When N on the O site paired with an O vacancy defect (N_O–Vac_O) in α-quartz GeO₂ (#152) is calculated with HSE06 (remark: N_O–v_O(-1) has rearranged away from the named sites; shallow levels aren't counted), the lowest stable net charge is -1 e.
When a Zn vacancy defect paired with a H interstitial (Vac_Zn–Hᵢ) in monoclinic ZnGaInO₄ (#10) (modeled as an ordered alloy) is calculated with HSE06 (remark: shallow levels aren't counted), the lowest stable net charge is -1 e.